{"formula": "TaPt3", "sg": "Pmmn", "xc": "a learned potential, Reuss's bound at 300 K, on a structure that the potential relaxed and DFT didn't", "MLIP-predicted bulk modulus (Reuss average) at 300 K [GPa]": 280.4}